With r²SCAN+rVV10, we obtain for CsLiPaS$_3$ (space group Cmcm) an electron mass (along a) of 4.9 m_e, an electron mass (along c) of 8.0 m_e and an electron mass (along b) of 42 m_e. With r²SCAN+rVV10, we obtain for RbMgRuBr$_6$ (space group P312) an electron mass (in the ab plane) of 3.0 m_e and an electron mass (along c) of 42 m_e. With r²SCAN+rVV10, we obtain for Rb$_2$TiBr$_4$F$_2$ (space group I4/mmm) an electron mass (in the ab plane) of 1.9 m_e and an electron mass (along c) of 34 m_e. With DFT-r2SCAN, we obtain for Li2MgNpSe4 (space group P2/m) an electron mass (along b) of 4.0 m_e and an electron mass (at 14° from [10−1]) of 36 m_e. With r²SCAN+rVV10, we obtain for C14H18O12S2Zn (space group P-1) an electron mass (at 5° from a) of 1.8 m_e, an electron mass (at 26° from [01−1]) of 9.2 m_e and an electron mass (at 11° from [111]) of 26 m_e. With r²SCAN+rVV10, we obtain for (C$_4$H$_4$N$_2$)(C$_6$H$_2$O$_4$Cl$_2$) (space group P$\bar{1}$) an electron mass (at 5° from a) of 3.4 m_e, an electron mass (at 23° from [01−1]) of 13 m_e and an electron mass (at 14° from [1−1−1]) of 21 m_e. Calculations on Y2SeS2 (space group Immm) with r²SCAN+rVV10 yield an electron mass (along a) of 0.25 m_e, an electron mass (along c) of 0.60 m_e and an electron mass (along b) of 1.5 m_e. With DFT-r2SCAN, we obtain for GdLu7O12 (space group I212121) an electron mass (along a) of 0.48 m_e, an electron mass (along c) of 0.49 m_e and an electron mass (along b) of 0.50 m_e.